Computed values

formula & symmetry & case & functional & result \\
\hline
R-3m Bi2Te3(0001) on R-3m NaYS2(0001) & - & - & r2SCAN+rVV10 & separation work 0.290 J m⁻²; d$_{min}$ (film–substrate) 3.29 Å; interface dipole barrier 1.43 eV \\
BiRuTe & P21/c & - & r2SCAN & electric field gradient V$_{zz}$ at Bi 71.4 ×10²¹ V/m²; asymmetry parameter η of the Bi EFG tensor 0.33; absolute value of the nuclear quadrupole coupling constant of bismuth 729 MHz; highest nuclear quadrupole resonance frequency of bismuth 120 MHz; electric field gradient V$_{zz}$ at Ru -5.23 ×10²¹ V/m²; asymmetry parameter η of the Ru EFG tensor 0.29 \\
InSnO$_{3}$ (indium tin oxide) & P$\bar{3}$1m & -0.8% isotropic strain within the (0001) plane & HSE12 & calculated energy band gap 2.67 eV \\
Ir3Pd2 & I4/mmm & - & r2SCAN & density 18.04 g/cm^3; average nearest-neighbor distance ⟨d$_{NN}$⟩ 2.704 Å; unit cell dimension a 2.736 Å; c-axis lattice parameter 19.42 Å; average nearest-neighbor distance at the 12-coordinate Pd site 2.754 Å \\